Simulation summary

1. Ta(100)–GaSe monolayer interface: r²SCAN+rVV10 with HSE06 band edges (remark: the sheet didn't stay whole; this method failed a lab check: a barrier's change between two contacts, against spectra) φ_Bn 1.88 eV, φ_Bp 1.11 eV
2. Fm-3m SrTe(100) on R-3m KNdTe2(10-14): r²SCAN+rVV10 with HSE06 band edges (remark: 4f levels left out) hole barrier from SrTe into KNdTe2 -0.151 eV, electron barrier from KNdTe2 into SrTe 0.458 eV
3. Au5Zn4Sn in P4/mmm: r2SCAN n(Sn 5p) per atom summed over filled states 2.7, band center ε_5p − E_F of occupied Sn states -4.09 eV
4. PbHgEu in P63mc, hexagonal: r2SCAN volume dependence of the magnetic moment, ∂ln m/∂ln V 0.00, modulus of hydrostatic compression 40.9 GPa
5. alpha-germanium selenide in Pnma, orthorhombic, oxygen substituting for selenium (O_Se), optimal growth conditions for forming the defect: r²SCAN+rVV10 with HSE06 band edges formation energy ΔE_f with the Fermi level at the center of the bandgap 1.14 eV
6. tetragonal LaOF(100)/cubic La2O3(110) interface: r²SCAN+rVV10 interfacial work of separation 2.02 J/m², shortest distance across the interface 2.33 Å, interface dipole barrier 0.44 eV
7. Al3Nb2Y4C3 in C2/c, monoclinic: r2SCAN band center ε_2p − E_F of occupied C states -2.83 eV
8. ordered Hf0.5Zr0.5O2 in Pc, monoclinic, fluorine substituting for oxygen neighboring yttrium substituting for zirconium (F_O–Y_Zr), alloy in an ordered configuration: HSE06 (+/0) thermodynamic transition level above the valence band edge 0.47 eV, (+/0) thermodynamic transition level below the conduction band edge 5.11 eV, (0/2−) thermodynamic transition level above the valence band edge 5.43 eV, (0/2−) thermodynamic transition level below the conduction band edge 0.15 eV
9. InMg2N in R-3m, rhombohedral: r²SCAN+SOC heat of formation -0.57 eV per atom
10. Pd2Rh3V3 in Immm, orthorhombic: r2SCAN principal component of the electric field gradient at the palladium site 3.43 ×10²¹ V/m², EFG asymmetry parameter η at the Pd site 0.48, absolute value of the nuclear quadrupole coupling constant of palladium 54.7 MHz, highest nuclear quadrupole resonance frequency of palladium 15.7 MHz
11. Ta5Sb2As in I4/mcm, tetragonal: r²SCAN+rVV10 calculated density 14.20 g/cm³, decomposition energy (negative if stable) 226 meV/atom, atomization energy per atom 6.39 eV per atom, D(E_F) 0.63 per eV per atom
12. Ti3Cu4 in I4/mmm, -0.5% uniaxial strain along [001]: EAM (force field) (remark: doubtful: it relaxed to a cell whose proportions differ from the given one's by over 8%) E(ε) − E(0) -0.018 meV/atom, σ (uniaxial, tension positive) -0.197 GPa
13. a-Ge0.48Se0.52: r²SCAN+rVV10 (remark: a learned potential made the glass; its conductivities tend to be high) κ_min (Cahill-Pohl, 300 K) 0.36 W m-1 K-1, Cahill minimum lattice thermal conductivity κ_min at high temperature 0.37 W m-1 K-1, longitudinal wave velocity 2.83 km/s, S-wave velocity 1.55 km/s
14. a-Ge0.37Ti0.32Nb0.31O2.155: r²SCAN+rVV10 (remark: a learned potential made the glass) mass density (ρ) 3.922 g/cm³, elastic modulus (E) 62.438 GPa, average cation coordination number 4.865, average bond length 1.862 Å, E_form -2.559 eV per atom
15. SnRh6Ta in P4/mmm, tetragonal: r2SCAN n(Sn 5p) per atom summed over filled states 2.5, band center ε_5p − E_F of occupied Sn states -4.33 eV
16. B33 NiZr in Cmcm, orthorhombic: PBEsol calculated density 7.71 g/cm³, decomposition energy (negative if stable) -46 meV/atom, D(E_F) 0.64 per eV per atom
17. AlCdCuTe3 in Cm, monoclinic, lithium substituting for cadmium (Li_Cd): r²SCAN+rVV10 with HSE06 band edges (0/−) thermodynamic transition level above the valence band edge 0.15 eV, (0/−) thermodynamic transition level below the conduction band edge 1.36 eV
18. Ba5OSe4 in I4, tetragonal: r²SCAN and r²SCAN+rVV10 (remark: signs depend on the cell's orientation) electrooptic constant r51 7.03 pm/V, electrooptic constant r33 -1.73 pm/V, electrooptic constant r13 0.80 pm/V, electrooptic constant r41 -0.40 pm/V
19. NpAcBa2N4 in P2/m, monoclinic: r2SCAN μ_0M 0.13 T, spin polarisation at the Fermi level 49 %
20. IrCu2O5 in P-3m1, trigonal: r2SCAN largest atomic magnetic moment 0.85 μ_B, μ_0M 0.00 T, magnitude of the spin polarization at the Fermi level 0.00 %, FM stabilisation energy against the most favourable competing order -129 meV per magnetic atom
21. Pd6SrSb4 in P-6m2, hexagonal: r2SCAN (remark: metallic, and in good metals electrons carry most of the heat) K/G 3.93, longitudinal sound velocity v_L 4.04 km/s, v_t 1.76 km/s, mean sound velocity v_m 1.99 km/s, T_Debye 219 K, minimum phonon thermal conductivity 0.57 W m-1 K-1
22. Al9Fe2Sr in P6/mmm, hexagonal: r2SCAN principal component of the electric field gradient at the strontium site -1.82 ×10²¹ V/m², EFG asymmetry parameter η at the Sr site 0.00, absolute value of the nuclear quadrupole coupling constant of strontium 13.4 MHz, highest nuclear quadrupole resonance frequency of strontium 2.24 MHz, principal component of the electric field gradient at the iron site 2.39 ×10²¹ V/m², EFG asymmetry parameter η at the Fe site 0.00
23. YbKSiS4 in P21, monoclinic: r2SCAN bulk elastic modulus 27 GPa
24. GdV0.375Ti0.625O3 in Pnma, orthorhombic, random solid solution: r²SCAN+U average nearest-neighbor distance d(V–O) 2.09 Å, average nearest-neighbor distance d(Ti–O) 2.01 Å